Simulation summary

1. C1 Te2 V2 in #166: r2SCAN+rVV10 volume of the conventional unit cell (hexagonal axes) 266.7 Å³, number of atoms in the cell 15, volume per atom 17.78 Å³
2. Cu1 Ga1 Y2 in #225: rSCAN volume of the conventional unit cell (16 atoms) 350.8 Å³, volume per atom 21.92 Å³
3. BaCO3 in P63/m: r2SCAN+rVV10 volume of the conventional unit cell 159.7 Å³, number of formula units Z 2
4. N4 Nb7 Ta1 in #156: HSE06 volume of the conventional unit cell (12 atoms) 161.4 Å³, volume per atom 13.45 Å³
5. Pt1 Sn4 in #68: PBEsol volume of the conventional unit cell 468.8 Å³, number of atoms in the cell 20
6. Co3PtN in Pm-3m: SevenNet-0 (machine-learned potential) volume of the conventional unit cell 52.37 Å³, number of atoms in the cell 5, volume per atom 10.47 Å³
7. N2 Si1 Ti3 in #38: r²SCAN volume of the conventional unit cell 163.7 Å³, number of atoms in the cell 12, volume per atom 13.64 Å³
8. Hf1 S4 Sn1 in #12: r2SCAN+D3(BJ) volume of the conventional unit cell (12 atoms) 275.2 Å³
9. Co1 Fe3 in #221: PBE volume of the conventional unit cell 47.08 Å³, number of formula units Z 1
10. O6 Pb1 Sc2 Ti1 in #146: HSE06 volume of the conventional unit cell (hexagonal axes, 30 atoms) 371.8 Å³, volume per atom 12.39 Å³
11. tantalum diboride in #166: LDA volume of the conventional unit cell (hexagonal axes) 90.56 Å³, number of atoms in the cell 9, volume per atom 10.06 Å³
12. In2 Ni7 O26 Si8 in #1: r2SCAN+U volume of the conventional unit cell 440.3 Å³, number of formula units Z 1
13. B1 rubidium chloride: PBEsol volume of the conventional unit cell 280.4 Å³, number of atoms in the cell 8
14. Fe7 Ni5 in #123: r²SCAN volume of the conventional unit cell 135.6 Å³, number of formula units Z 1, volume per atom 11.30 Å³
15. rhenium dinitride in #14: r²SCAN volume of the conventional unit cell 120.7 Å³, number of atoms in the cell 12
16. CsZr2Br9 in P2/c: r2SCAN+rVV10 volume of the conventional unit cell (24 atoms) 799.4 Å³
17. B4 Co4 Cu1 Fe1 Ni2 in #6: r²SCAN volume of the conventional unit cell 105.2 Å³, number of atoms in the cell 12
18. diantimony tritelluride in #166: optB88-vdW volume of the conventional unit cell (hexagonal axes) 515.7 Å³, number of atoms in the cell 15
19. Eu2TiO4 in I4/mmm: r²SCAN volume of the conventional unit cell 185.9 Å³, number of atoms in the cell 14, volume per atom 13.28 Å³
20. Pt1 S1 Se3 Sn1 in #156: rev-vdW-DF2 volume of the conventional unit cell (6 atoms) 138.7 Å³, volume per atom 23.12 Å³
21. Ba3 La1 in #65: HISS volume of the conventional unit cell 462.1 Å³, number of formula units Z 2
22. Nb1 Pd2 Pt1 in #123: MACE-MPA-0 (machine-learned potential) volume of the conventional unit cell 63.37 Å³, number of formula units Z 1, volume per atom 15.84 Å³
23. Al5 Be20 Mn3 Ni2 in #5: PBEsol volume of the conventional unit cell 537.6 Å³, number of formula units Z 2, volume per atom 8.960 Å³
24. Ge2 S1 Te1 in #6: PBEsol volume of the conventional unit cell 95.17 Å³, number of formula units Z 1, volume per atom 23.79 Å³
25. Ag2 Al1 Ga1 S3 Te1 in #1: WC volume of the conventional unit cell 183.3 Å³, number of atoms in the cell 8
26. B4 H1 Ti4 in #25: r²SCAN volume of the conventional unit cell 86.31 Å³, number of atoms in the cell 9
27. TiCr2MnO8 in Cm: r2SCAN+rVV10 volume of the conventional unit cell (24 atoms) 264.0 Å³, volume per atom 11.00 Å³
28. Co2 Cs1 S2 in #139: r2SCAN+rVV10 volume of the conventional unit cell 203.3 Å³, number of formula units Z 2, volume per atom 20.33 Å³
29. MgZn3O4 in P-4m2: r2SCAN+rVV10 volume of the conventional unit cell 93.61 Å³, number of formula units Z 1
30. ScCu4Ga in Cmmm: PBEsol volume of the conventional unit cell (12 atoms) 166.7 Å³, volume per atom 13.89 Å³
31. RbAuI3 in C2/m: MACE-MPA-0 (machine-learned potential) volume of the conventional unit cell (20 atoms) 883.2 Å³, volume per atom 44.16 Å³
32. Rh5 Sm1 in #191: PBE volume of the conventional unit cell (Z = 1) 103.4 Å³, volume per atom 17.23 Å³